Calculated properties

Crystal	Symmetry	Case	Method	Result
Cs2GeCl5Br	I4mm	-	PBEsol+D3	lowest optical phonon at the zone centre (negative if imaginary) 56.34 cm⁻¹
Ca₄PbO₅	#79	with the lattice vectors of Sr₄PbO₅	SevenNet-l3i5 (machine-learned potential)	lowest optical phonon at the zone centre (negative if imaginary) -40.06 cm⁻¹
Cl	#14	external pressure of 4.5 GPa	r²SCAN+D3(BJ)	lowest optical phonon at the zone centre (negative if imaginary) 105.5 cm⁻¹
CsNa2CuO2	I4/mmm	-	GGA-PBEsol	lowest optical phonon at the zone centre (negative if imaginary) 42.82 cm⁻¹; mean electronic relative permittivity 3.965; long-wavelength refractive index (mean over directions) 1.991; birefringence (extraordinary less ordinary index) 0.011
Ta₂Ru₂RhCo₃	#12	-	PET-OMat-S (machine-learned potential)	lowest optical phonon at the zone centre (negative if imaginary) 72.21 cm⁻¹
BiAlO₂S	#99	-	GGA-PBEsol	lowest optical phonon at the zone centre (negative if imaginary) 135.6 cm⁻¹; mean electronic relative permittivity 6.975; long-wavelength refractive index (mean over directions) 2.641; birefringence (extraordinary less ordinary index) -0.454
RbInS₂	#140	-	PET-OMAD-S (machine-learned potential)	lowest optical phonon at the zone centre (negative if imaginary) 61.63 cm⁻¹
WSiO₄	#109	-	r²SCAN	lowest optical phonon at the zone centre (negative if imaginary) 91.12 cm⁻¹
PtS₂Cl₂	#12	ε_[010] = +2.4%, uniaxial	vdW-DF3-opt2	lowest optical phonon at the zone centre (negative if imaginary) 99.93 cm⁻¹
NaAlP2Se3S3	P1	-	PET-OMat-S+D3(BJ) (machine-learned potential)	lowest optical phonon at the zone centre (negative if imaginary) 63.72 cm⁻¹
TiNi₆Cd	#123	-	r²SCAN	lowest optical phonon at the zone centre (negative if imaginary) 120.1 cm⁻¹
Rb2HgGeSe4	I-42m	-	GGA-PBEsol	lowest optical phonon at the zone centre (negative if imaginary) 36.27 cm⁻¹; mean electronic relative permittivity 6.138; long-wavelength refractive index (mean over directions) 2.478; birefringence (extraordinary less ordinary index) 0.482
Pt2IrAg	Pmmm	-	GGA-PBEsol	lowest optical phonon at the zone centre (negative if imaginary) 96.48 cm⁻¹; electron-phonon coupling constant λ 0.398; electrons' mean free path at 300 K 4.937 nm
Zn2SnSiAs3P	P1	-	GGA-PBEsol	lowest optical phonon at the zone centre (negative if imaginary) 69.24 cm⁻¹
HfPt₃S₈	#164	(0001) plane strained biaxially by +1.5%	HSE06+D3(BJ)	lowest optical phonon at the zone centre (negative if imaginary) 28.92 cm⁻¹
La₂ZrScGe₂	#71	external pressure of 2 GPa	GGA-PBEsol	lowest optical phonon at the zone centre (negative if imaginary) 67.66 cm⁻¹
Ti₂RuCu	#225	-	r²SCAN	lowest optical phonon at the zone centre (negative if imaginary) 144.2 cm⁻¹; electron-phonon coupling constant λ 0.355; electrons' mean free path at 300 K 4.129 nm
CaLaPd₂As₂	#164	ε_[112̄0] = +2.4%, uniaxial	PET-OMat-S (machine-learned potential)	lowest optical phonon at the zone centre (negative if imaginary) 61.50 cm⁻¹
Ir₄Ni	#166	(0001)-plane biaxial strain: -3%, cell clamped out of plane	GGA-PBEsol	lowest optical phonon at the zone centre (negative if imaginary) 72.96 cm⁻¹
LiLuPdSn	#216	with the lattice vectors of LiLuNiSn	HSE	lowest optical phonon at the zone centre (negative if imaginary) 158.2 cm⁻¹
Hf₂TiS₅Se	#8	ε_[100] = +1.5%, uniaxial	r²SCAN+D3(BJ)	lowest optical phonon at the zone centre (negative if imaginary) 20.48 cm⁻¹
C15 TaCr₂	-	ε_[111] = -1%, uniaxial	r²SCAN	lowest optical phonon at the zone centre (negative if imaginary) 154.6 cm⁻¹
Ga₅AlN₄P₂	#156	-	GGA-PBEsol	lowest optical phonon at the zone centre (negative if imaginary) 51.61 cm⁻¹
In₄AsSb₃	#160	-	GGA-PBEsol	lowest optical phonon at the zone centre (negative if imaginary) 27.72 cm⁻¹